Simulation summary

YIn5N6 [P3m1] by r2SCAN -> unit-cell volume (Z = 1) 186.8 Å³
Ti8Co6PdPt [P2/m] by EAM (force field) -> unit-cell volume 237.4 Å³, number of formula units Z 1
Zn4Cr3P8O28Se [P1] by r²SCAN+U -> unit-cell volume (44 atoms) 510.0 Å³
Pt2GeSi [P21/m] by PET-OMat-S (machine-learned potential) -> unit-cell volume 128.8 Å³, number of formula units Z 2
Ge3C [R3m] by PBEsol -> unit-cell volume (hexagonal axes) 209.8 Å³, number of formula units Z 3
ordered Mg0.25Cd0.25Zn0.5S [I-42m] by HSE06 -> unit-cell volume (16 atoms) 350.6 Å³, volume per atom 21.91 Å³
Cs2Sr2PAs [P4mm] by LDA -> unit-cell volume 221.2 Å³, number of formula units Z 1
PtPdSi2 [P21/m] by PBEsol -> unit-cell volume (8 atoms) 117.7 Å³